Simulation summary

[PBE] KGdGeS4 in P21, #4: unit-cell volume (Z = 2) = 374.2 Å³
[PET-OMAD-S (machine-learned potential)] ordered Cd0.2Mg0.8S in R3m, #160: unit cell volume (hexagonal axes) = 689.6 Å³, number of atoms in the cell = 30, volume per atom = 22.99 Å³
[r2SCAN+rVV10] RbBa3Te3Br in P4/mmm, #123: cell volume V (Z = 1) = 340.9 Å³, volume per atom = 42.61 Å³
[r2SCAN] Lu2Zn17 in R-3m, #166: conventional cell volume (hexagonal axes, 57 atoms) = 863.6 Å³, volume per atom = 15.15 Å³